Calculated properties

Q: What does r2SCAN+rVV10 give for a-HfO2-Al2O3-SiO2 (molar ratio 80.9:9.3:9.8) (remark: a learned potential made the glass)?
A: The vibrational specific heat (harmonic, T = 100 K) is 0.123 J/g·K, the vibrational specific heat (harmonic, T = 150 K) is 0.187 J/g·K, the vibrational specific heat (harmonic, T = 200 K) is 0.239 J/g·K, the vibrational specific heat (harmonic, T = 250 K) is 0.279 J/g·K, the vibrational specific heat (harmonic, T = 300 K) is 0.310 J/g·K and the vibrational specific heat (harmonic, T = 400 K) is 0.350 J/g·K.